Simulation summary

Q: What does MACE-MPA-0+D3(BJ) (machine-learned potential) give for a 2D form of Li2PtBr6 [#162] (3 layers thick)?
A: The cleavage energy is 0.2 J/m².

Task: estimate the rev-vdW-DF2 result for a 2D form of stage-2 lithiated graphite (LiC12) (number of layers: 1).
Answer: cleavage energy 0.5 J/m²

Task: estimate the HSE06+D3 result for a 2D form of ordered PtS1.5Se0.5 [#8] (2 layers thick).
Answer: cleavage energy 0.4 J/m²

Q: What does r2SCAN+rVV10 give for a 2D form of LiCrBr4 [#10] (3 layers thick)?
A: The cleavage energy is 0.2 J/m².

Q: What does r2SCAN+rVV10 give for a sheet of SnGeSTe [Pm] (2 layers)?
A: The cleavage energy is 0.6 J/m².

Task: estimate the LDA result for a 2D form of ordered Sn0.5Ge0.5Bi2Se4 [#8] (2 layers thick).
Answer: cleavage energy 0.3 J/m²

Q: What does r2SCAN+rVV10 give for a sheet of Lu2PbCl2 [R-3m] (3 layers)?
A: The cleavage energy is 0.2 J/m².

Task: estimate the r2SCAN+D3(BJ) result for a 2D form of Lu2CAt2 [#164] (3 layers thick).
Answer: cleavage energy 0.3 J/m²

Q: What does rVV10 give for a 2D form of Hf2PtSe4Te2 [#8] (2 layers thick)?
A: The cleavage energy is 0.4 J/m².

Q: What does PET-OMAD-S+D3(BJ) (machine-learned potential) give for a 2D form of InSb3STe5 [#8] (2 layers thick)?
A: The cleavage energy is 0.7 J/m².

Q: What does r2SCAN+D3(BJ) give for a 2D form of ordered TiSnS0.5Se3.5 [#8] (number of layers: 1)?
A: The cleavage energy is 0.3 J/m².

Q: What does r2SCAN+D3(BJ) give for a 2D form of HfPtSe2Te2 [#8] (number of layers: 1)?
A: The cleavage energy is 0.4 J/m².